DFT results

Calculations on tetragonal Ba2MgAgAu (space group #129) with DFT-r2SCAN yield an unscreened intraband plasma energy of 3.11 eV, a smallest principal Drude plasma energy ħω_p of 1.51 eV, an energy of the lowest plasmon mode of 3.33 eV, a transparency window width above the plasmon energy of 0.00 eV, a −Re(ε)/Im(ε) at a wavelength of 633 nm of 1.4 and a solar absorptance at zero transmittance of 31 %.

Calculations on hexagonal SrNi3Si2 (space group #194) with DFT-r2SCAN yield an unscreened intraband plasma energy of 5.21 eV, a smallest principal Drude plasma energy ħω_p of 0.76 eV, an energy of the lowest plasmon mode of 15.42 eV, a −Re(ε)/Im(ε) at a wavelength of 633 nm of 0.28, a solar absorptance at zero transmittance of 40 % and a luminous transmittance of a 10 nm thick film of 43 %.

With DFT-r2SCAN, we obtain for HfNi4Zn (space group F-43m) an unscreened intraband plasma energy of 3.55 eV, an energy of the lowest plasmon mode of 14.30 eV, a −Re(ε)/Im(ε) at a wavelength of 633 nm of 0.44, a solar absorptance at zero transmittance of 37 %, a luminous transmittance of a 10 nm thick film of 29 % and an average interband ε₂ between 800 and 2500 nm of 58.

Calculations on NaMg4Pd5 (space group P4/mmm) with DFT-r2SCAN yield an unscreened intraband plasma energy of 5.90 eV, a smallest principal Drude plasma energy ħω_p of 5.46 eV, an energy of the lowest plasmon mode of 6.80 eV, a −Re(ε)/Im(ε) at a wavelength of 633 nm of 0.84, a solar absorptance at zero transmittance of 28 % and a luminous transmittance of a 10 nm thick film of 36 %.